DFT results

r2SCAN+rVV10 run on K6InSb3 (space group P1) finished: distance to the convex hull = 0.0 meV atom⁻¹, cohesive energy of the solid = 2.24 eV/atom, ρ = 2.96 g/cc, formation enthalpy with spin-orbit coupling = -0.582 eV/atom
HSE06 run on BaReO4Cl (space group Pmn21) finished: computed minimum direct energy gap = 4.86 eV, computed E_g^SOC = 4.72 eV, computed direct gap E_g,dir with spin-orbit coupling included = 4.81 eV
r2SCAN run on Hf3Ni2Au3 (space group P-62m) finished: ρλ along the worst axis = 25.0 ×10⁻¹⁶ Ω m²
r2SCAN run on Ca4CeNp3N8 (space group R-3m) finished: computed insulating-spin bandgap = 2.02 eV
r2SCAN run on Sr6Y2Ga4O15 (space group C2) finished: electron effective mass = 0.43 m_0
PBEsol run on CsSnF3(010) (space group Pnma), 9.0 Å film finished: valence band maximum below the vacuum level = 5.3 eV
r2SCAN+U run on MgNi2F6 (space group P-31m), at 600 K finished: 50% quantile of the κ_L-weighted phonon frequency distribution = 97 cm^-1, 90% quantile of the κ_L-weighted phonon frequency distribution = 269 cm^-1
r2SCAN run on Mg3Pd4As (space group R-3m) finished: spectral extent of optical hyperbolicity = 0.00 eV, mean imaginary dielectric constant ε₂ due to interband transitions at wavelengths of 800 to 2500 nm = 36
r2SCAN run on vacancy-ordered double perovskite Cs2SnCl6 finished: net magnetization = 0.0 μ_B/atom
HSE06 run on SrLuCuS3 (space group Cmcm) finished: frequency of the highest optical mode at Γ in the computed cell = 301.1 cm^-1
r2SCAN run on Cu4MnTeSe3 (space group Cm) finished: ρ = 6.105 g/cc, average nearest-neighbor distance ⟨d_NN⟩ = 2.432 Å, length of lattice vector a = 8.042 Å, b = 7.936 Å, cell length c = 6.954 Å, lattice angle β of the conventional cell = 124.3 deg
r2SCAN run on ZrGe2O6 (space group P-31m) finished: electronic band gap at the r2SCAN level without SOC = 4.15 eV
HSE06 run on Sr3Al2O6 (space group P21) finished: computed minimum direct energy gap = 4.67 eV [experimental value: Sr3Al2O6 (Pa-3): band gap = 6.3 eV]
HSE06 run on RhAsS(001) (space group Pca21), As termination above Rh, from the bulk band edges finished: surface electron affinity = 4.5 eV
r2SCAN+rVV10 run on Ag2ZnSnS4(001) covered by BaWO4(001) finished: work of separation W_sep = 0.55 J m⁻², minimum distance across the interface d_min = 2.51 Å, interfacial dipole = -0.56 eV
r2SCAN with spin–orbit coupling run on Mg2GaSbN4 (space group Pmn21), holes finished: maximum power factor divided by relaxation time at room temperature = 18 ×10¹⁰ W/(m K² s), maximum power factor divided by relaxation time at 600 K = 44 ×10¹⁰ W/(m K² s), maximum power factor divided by relaxation time at 900 K = 58 ×10¹⁰ W/(m K² s)
r2SCAN run on Zr2VIr3 (space group P63/mmc) finished: Drude plasma frequency = 3.07 eV, Fermi velocity v_F (rms) = 2.44 ×10⁵ m/s, resistivity–mean free path product (ρλ) = 14.3 ×10⁻¹⁶ Ω m², min. plasma freq. = 2.48 eV, Drude plasma energy (maximum over directions) = 3.99 eV, electrical resistivity times electron mean free path (ρ·λ) for transport along the best axis = 9.21 ×10⁻¹⁶ Ω m²
r2SCAN+SOC run on PbSnSSe (space group R3m), at 2 GPa finished: mean atomic volume = 26 A^3/atom
r2SCAN+rVV10 with HSE06 band edges run on GaP(110)/Sb2S3(101) heterostructure, coincidence cell 2 finished: valence band discontinuity ΔE_v (positive if higher in the film) = 0.541 eV, conduction band discontinuity ΔE_c (positive if higher in the film) = 0.969 eV
r2SCAN run on WMoRhPt (space group Pmmm) finished: density of states at the Fermi energy including spin-orbit interaction = 0.62 per eV per atom
r2SCAN run on CaPd4In2Ga (space group R-3m) finished: bulk elastic modulus = 68 GPa
r2SCAN run on Y2Ru3Ga (space group P63/mmc) finished: ε_2^inter(0.5 eV) = 81, ε_2^inter(0.75 eV) = 58, ε_2^inter(1 eV) = 49, ε_2^inter(1.25 eV) = 41, ε_2^inter(1.5 eV) = 34, ε_2^inter(2 eV) = 24
r2SCAN+rVV10 run on MoTe2 (space group P-6m2) finished: area-normalized exfoliation energy = 20.0 meV/Å², exfoliation energy E_exf = 72 meV atom⁻¹, exfoliation energy for a more favorable stacking order = 22.8 meV/Å², single-layer ionisation potential = 5.08 eV
r2SCAN run on BaMgBiH (space group P4/nmm) finished: mean atomic volume = 27 A^3/atom
r2SCAN run on Ag2GaAlO4 (space group P21/m) finished: computed minimum direct energy gap = 1.17 eV
r2SCAN run on Ti9PbSi2C6 (space group P63/mmc) finished: net magnetization = 0.0 μ_B/atom
r2SCAN+U+rVV10 run on Cs2NaCrCl6 (space group Fm-3m) finished: Pugh's ductility index (B/G) = 1.64, longitudinal wave velocity = 3.80 km/s, shear wave velocity = 2.20 km/s, mean acoustic wave velocity = 2.44 km/s, Debye temperature = 244 K, lower limit of lattice thermal conductivity = 0.51 W/(m·K)
r2SCAN+U+rVV10 shifted to the HSE06 gap run on RbCaCrCl6 (space group P-31c) finished: threshold energy for direct absorption of 1 per micrometer = 4.36 eV, computed optical absorption onset relative to E_g = 0.02 eV, threshold energy for direct absorption of 10 per micrometer = 5.05 eV, direct optical absorption coefficient α at λ = 589 nm = 0.00 per μm, ideal solar cell efficiency for a 0.5 μm thick absorber with direct absorption only = 0.0 %
r2SCAN run on NbRh4Pt4 (space group I4/mmm) finished: nearest-neighbour Rh–Rh distance = 2.68 Å, distance between the nearest niobium and rhodium atoms = 2.70 Å, distance between the nearest niobium and platinum atoms = 2.72 Å
r2SCAN+rVV10 run on SrTa3Se6 (space group P63/mcm) finished: ε_2^inter(0.5 eV) = 0.12, ε_2^inter(0.75 eV) = 0.00, ε_2^inter(1 eV) = 0.00, ε_2^inter(1.25 eV) = 0.00, ε_2^inter(1.5 eV) = 0.04, ε_2^inter(2 eV) = 5.0
r2SCAN and r2SCAN+rVV10 run on rock-salt TlCl (space group Fm-3m) finished: wavenumber of the highest-lying longitudinal polar phonon = 168 cm^-1 [experimental value: TlCl (Pm-3m): zone-centre LO phonon = 158 cm⁻¹ (infrared reflectivity oscillator fit)]
LAK run on MgBe2S3(010) (space group Cc), 16.4 Å film finished: valence band maximum below the vacuum level = 6.5 eV